Simulation summary

crystal & space group & method & result \\
\hline
K2LiAsO4 & P21/c & DFT (PBEsol) & volume of the unit cell (32 atoms) 507.8 Å³; volume per atom 15.87 Å³ \\
Gd$_{6}$IrAu$_{2}$ & P-62m, hexagonal & r2SCAN meta-GGA & volume of the unit cell 236.9 Å³; number of atoms in the cell 9 \\
RuRh$_{2}$Ga$_{3}$ & P4/mmm, tetragonal & DFT (PBEsol) & conventional cell volume (6 atoms) 80.22 Å³ \\
PmBr3 & R-3 & r2SCAN+rVV10 & unit cell volume (hexagonal axes, 24 atoms) 879.8 Å³ \\